Simulation summary

Within WC, Rb$_2$K$_3$Cl$_5$ (C2/m) is found to have a volume of the conventional unit cell of 535.6 Å³ and a number of formula units Z of 2.

Within DFT-PBEsol, USiS (P4/nmm) is found to have a cell volume of 107.9 Å³ and a number of atoms in the cell of 6.

Within HSE12s, Ni5PdCu2 (I4/mmm) (remark: doubtful) is found to have a cell volume of 205.6 Å³, a number of atoms in the cell of 16 and a volume per atom of 12.85 Å³.

Within DFT (r2SCAN), InGaAlAs$_3$ (P3m1) is found to have a unit cell volume (6 atoms) of 147.8 Å³.

Sc$_2$CuInO$_5$ (P3m1) was studied in rev-vdW-DF2, where its cell volume equals 111.7 Å³ and its number of formula units Z equals 1.

WPt2 (Immm) was studied in DFT-PBEsol, where its cell volume (Z = 2) equals 89.82 Å³.

ZrCo$_2$ (Fd-3m) was studied in EAM (force field), where its unit-cell volume equals 333.0 Å³ and its number of atoms in the cell equals 24.

Within DFT (r2SCAN), Hf$_2$Ti$_3$S$_2$ (P6$_3$/mmc) is found to have a cell volume (Z = 2) of 248.8 Å³ and a volume per atom of 17.77 Å³.

TiVPd$_2$Si$_4$ (P4/mmm) was studied in LAK, where its conventional cell volume (Z = 1) equals 112.3 Å³.

Within DFT (r2SCAN), CsFeTaTe$_4$ (I-4) is found to have a conventional cell volume of 540.4 Å³ and a number of atoms in the cell of 14.

PtAu5 (P4/mmm) was studied in PET-MAD-S 1.6 (machine-learned potential), where its volume of the conventional unit cell equals 104.1 Å³ and its number of formula units Z equals 1.

Within MACE-MPA-0 (machine-learned potential), Cd$_4$S$_3$O (Pm-3m) is found to have a conventional cell volume (Z = 1) of 152.0 Å³ and a volume per atom of 19.00 Å³.